Simulation summary

r2SCAN+rVV10 and r2SCAN predicts that BaHgSe2 in Pmc21 (remark: signs depend on the cell's orientation) has a piezoelectric strain tensor component d15 of 23.6 pC/N, a piezoelectric strain tensor component d24 of 2.0 pC/N, a piezoelectric strain tensor component d31 of 5.2 pC/N, a piezoelectric strain tensor component d32 of -4.8 pC/N and a piezoelectric strain tensor component d33 of 4.0 pC/N.

PBEsol+U gives ScNi2SbO6 in R3 (remark: signs depend on the cell's orientation) a piezoelectric strain tensor component d11 of -0.8 pC/N, a piezoelectric strain tensor component d14 of 0.0 pC/N, a piezoelectric strain tensor component d15 of 3.9 pC/N, a piezoelectric strain tensor component d22 of 1.2 pC/N, a piezoelectric strain tensor component d31 of 0.3 pC/N and a piezoelectric strain tensor component d33 of -1.1 pC/N.

r2SCAN meta-GGA gives CaSi7N10 in Pc (remark: signs depend on the cell's orientation) a piezoelectric strain tensor component d11 of -1.0 pC/N, a piezoelectric strain tensor component d12 of 1.2 pC/N, a piezoelectric strain tensor component d13 of 1.0 pC/N, a piezoelectric strain tensor component d15 of 3.4 pC/N, a piezoelectric strain tensor component d24 of -0.9 pC/N and a piezoelectric strain tensor component d26 of 1.2 pC/N.

r2SCAN and HSE06 predicts that SnGeMoO6 in P4_2nm (remark: signs depend on the cell's orientation) has a piezoelectric strain tensor component d15 of -1.0 pC/N, a piezoelectric strain tensor component d31 of -0.1 pC/N and a piezoelectric strain tensor component d33 of 0.3 pC/N.

r2SCAN meta-GGA gives AsP2O7 in P1 (remark: signs depend on the cell's orientation) a piezoelectric strain tensor component d31 of 0.9 pC/N, a piezoelectric strain tensor component d32 of 1.7 pC/N, a piezoelectric strain tensor component d33 of 4.3 pC/N, a piezoelectric strain tensor component d34 of 5.1 pC/N, a piezoelectric strain tensor component d35 of 5.5 pC/N and a piezoelectric strain tensor component d36 of -2.6 pC/N.

r2SCAN meta-GGA gives Y2Mo3O12 in Pba2 (remark: signs depend on the cell's orientation) a piezoelectric strain tensor component d15 of -5.4 pC/N, a piezoelectric strain tensor component d24 of 5.8 pC/N, a piezoelectric strain tensor component d31 of -1.2 pC/N, a piezoelectric strain tensor component d32 of 0.0 pC/N and a piezoelectric strain tensor component d33 of -0.2 pC/N.

r2SCAN+U and HSE06 gives Mn3MgCuO8 in Cm (remark: signs depend on the cell's orientation) a piezoelectric strain tensor component d11 of -0.6 pC/N, a piezoelectric strain tensor component d12 of 1.5 pC/N, a piezoelectric strain tensor component d13 of 0.4 pC/N, a piezoelectric strain tensor component d15 of 0.9 pC/N, a piezoelectric strain tensor component d24 of -2.5 pC/N and a piezoelectric strain tensor component d26 of 5.2 pC/N.

r2SCAN+rVV10 and r2SCAN predicts that GaLa5Se8 in I-4 (remark: signs depend on the cell's orientation) has a piezoelectric strain tensor component d14 of -17.5 pC/N, a piezoelectric strain tensor component d15 of -26.4 pC/N, a piezoelectric strain tensor component d31 of -0.4 pC/N and a piezoelectric strain tensor component d36 of -15.8 pC/N.

r2SCAN+rVV10 and r2SCAN predicts that GeSe2 in Fdd2 (remark: signs depend on the cell's orientation) has a piezoelectric strain tensor component d15 of 4.5 pC/N, a piezoelectric strain tensor component d24 of 6.3 pC/N, a piezoelectric strain tensor component d31 of 4.1 pC/N, a piezoelectric strain tensor component d32 of -1.9 pC/N and a piezoelectric strain tensor component d33 of 0.4 pC/N.

r2SCAN+U and HSE06 predicts that TiFe2Ca3O8 in P2_1 (remark: signs depend on the cell's orientation) has a piezoelectric strain tensor component d14 of 0.1 pC/N, a piezoelectric strain tensor component d16 of -3.6 pC/N, a piezoelectric strain tensor component d21 of 2.8 pC/N, a piezoelectric strain tensor component d22 of -2.9 pC/N, a piezoelectric strain tensor component d23 of 0.9 pC/N and a piezoelectric strain tensor component d25 of -0.1 pC/N.

r2SCAN+rVV10 and r2SCAN gives Al2MgTe3Se in P1 (remark: signs depend on the cell's orientation) a piezoelectric strain tensor component d11 of 0.3 pC/N, a piezoelectric strain tensor component d12 of 0.1 pC/N, a piezoelectric strain tensor component d13 of -0.3 pC/N, a piezoelectric strain tensor component d14 of -3.9 pC/N, a piezoelectric strain tensor component d15 of 0.2 pC/N and a piezoelectric strain tensor component d16 of 0.2 pC/N.

r2SCAN meta-GGA predicts that GaMg2AgS4 in I-42m (remark: signs depend on the cell's orientation) has a piezoelectric strain tensor component d14 of -8.9 pC/N and a piezoelectric strain tensor component d36 of -6.9 pC/N.

r2SCAN meta-GGA predicts that LiAlSi2O6·H2O in P1 (remark: signs depend on the cell's orientation) has a piezoelectric strain tensor component d31 of -0.4 pC/N, a piezoelectric strain tensor component d32 of 1.3 pC/N, a piezoelectric strain tensor component d33 of -0.7 pC/N, a piezoelectric strain tensor component d34 of -0.2 pC/N, a piezoelectric strain tensor component d35 of -0.7 pC/N and a piezoelectric strain tensor component d36 of 3.9 pC/N.

r2SCAN meta-GGA predicts that BeGeAsP in Cc (remark: signs depend on the cell's orientation) has a piezoelectric strain tensor component d31 of 0.9 pC/N, a piezoelectric strain tensor component d32 of -0.8 pC/N, a piezoelectric strain tensor component d33 of 0.0 pC/N and a piezoelectric strain tensor component d35 of -0.1 pC/N.

r2SCAN and HSE06 predicts that GaNiEr3S7 in P6_3 (remark: signs depend on the cell's orientation) has a piezoelectric strain tensor component d14 of 0.8 pC/N, a piezoelectric strain tensor component d15 of 3.5 pC/N, a piezoelectric strain tensor component d31 of 2.2 pC/N and a piezoelectric strain tensor component d33 of -8.6 pC/N.

r2SCAN+rVV10 and r2SCAN predicts that chalcopyrite SnMgSb2 (remark: signs depend on the cell's orientation) has a piezoelectric strain tensor component d14 of 1.7 pC/N and a piezoelectric strain tensor component d36 of -0.6 pC/N.

r2SCAN meta-GGA predicts that AlAg2AsS4 in P1 (remark: signs depend on the cell's orientation) has a piezoelectric strain tensor component d31 of -10.8 pC/N, a piezoelectric strain tensor component d32 of 5.0 pC/N, a piezoelectric strain tensor component d33 of -4.8 pC/N, a piezoelectric strain tensor component d34 of 8.9 pC/N, a piezoelectric strain tensor component d35 of 14.8 pC/N and a piezoelectric strain tensor component d36 of -0.8 pC/N.

r2SCAN+rVV10 and r2SCAN predicts that AlInCu2Te4 in I-42m (remark: signs depend on the cell's orientation) has a piezoelectric strain tensor component d14 of -1.2 pC/N and a piezoelectric strain tensor component d36 of 0.3 pC/N.

r2SCAN meta-GGA predicts that NiTmSb in F-43m (remark: signs depend on the cell's orientation) has a piezoelectric strain tensor component d14 of 5.2 pC/N.

r2SCAN+rVV10 and r2SCAN predicts that tellurium disulfide in C2 (remark: signs depend on the cell's orientation) has a piezoelectric strain tensor component d14 of 14.5 pC/N, a piezoelectric strain tensor component d16 of 33.0 pC/N, a piezoelectric strain tensor component d21 of 70.9 pC/N, a piezoelectric strain tensor component d22 of -116 pC/N, a piezoelectric strain tensor component d23 of 8.1 pC/N and a piezoelectric strain tensor component d25 of -49.2 pC/N.

r2SCAN+U and HSE06 gives AlCr2VO6 in R3 (remark: signs depend on the cell's orientation) a piezoelectric strain tensor component d11 of 1.0 pC/N, a piezoelectric strain tensor component d14 of 0.5 pC/N, a piezoelectric strain tensor component d15 of 0.4 pC/N, a piezoelectric strain tensor component d22 of -0.5 pC/N, a piezoelectric strain tensor component d31 of -0.9 pC/N and a piezoelectric strain tensor component d33 of 0.3 pC/N.

r2SCAN meta-GGA predicts that BaP10 in Cmc2_1 (remark: signs depend on the cell's orientation) has a piezoelectric strain tensor component d15 of -7.9 pC/N, a piezoelectric strain tensor component d24 of -12.0 pC/N, a piezoelectric strain tensor component d31 of 0.6 pC/N, a piezoelectric strain tensor component d32 of -5.3 pC/N and a piezoelectric strain tensor component d33 of -1.7 pC/N.

r2SCAN+rVV10 and r2SCAN gives Bi2AgSbS6 in R3 (remark: signs depend on the cell's orientation) a piezoelectric strain tensor component d11 of -41.0 pC/N, a piezoelectric strain tensor component d14 of -43.8 pC/N, a piezoelectric strain tensor component d15 of 64.6 pC/N, a piezoelectric strain tensor component d22 of 28.1 pC/N, a piezoelectric strain tensor component d31 of 4.9 pC/N and a piezoelectric strain tensor component d33 of 10.0 pC/N.

r2SCAN+rVV10 and r2SCAN gives iodosyl trifluoride in P2_12_12_1 (remark: signs depend on the cell's orientation) a piezoelectric strain tensor component d14 of -11.8 pC/N, a piezoelectric strain tensor component d25 of -12.8 pC/N and a piezoelectric strain tensor component d36 of -6.8 pC/N.

r2SCAN meta-GGA predicts that ordered ZnSe0.2S0.8 in P3m1 (remark: signs depend on the cell's orientation) has a piezoelectric strain tensor component d15 of 3.2 pC/N, a piezoelectric strain tensor component d22 of -0.4 pC/N, a piezoelectric strain tensor component d31 of 1.1 pC/N and a piezoelectric strain tensor component d33 of -1.7 pC/N.

r2SCAN meta-GGA gives InMg2AgS4 in I-42m (remark: signs depend on the cell's orientation) a piezoelectric strain tensor component d14 of -10.3 pC/N and a piezoelectric strain tensor component d36 of -11.1 pC/N.

r2SCAN meta-GGA predicts that PbNa6O5 in I4mm (remark: signs depend on the cell's orientation) has a piezoelectric strain tensor component d15 of -0.4 pC/N, a piezoelectric strain tensor component d31 of 1.0 pC/N and a piezoelectric strain tensor component d33 of -5.4 pC/N.

r2SCAN and HSE06 gives La3FeInS7 in P63 (remark: signs depend on the cell's orientation) a piezoelectric strain tensor component d14 of -2.1 pC/N, a piezoelectric strain tensor component d15 of 1.6 pC/N, a piezoelectric strain tensor component d31 of 9.6 pC/N and a piezoelectric strain tensor component d33 of -29.0 pC/N.

r2SCAN meta-GGA gives BaTiTeO6 in P312 (remark: signs depend on the cell's orientation) a piezoelectric strain tensor component d14 of -0.3 pC/N and a piezoelectric strain tensor component d22 of -0.8 pC/N.

r2SCAN and HSE06 predicts that Y7GdO12 in I2_12_12_1 (remark: signs depend on the cell's orientation) has a piezoelectric strain tensor component d14 of 0.0 pC/N, a piezoelectric strain tensor component d25 of 0.1 pC/N and a piezoelectric strain tensor component d36 of 0.1 pC/N.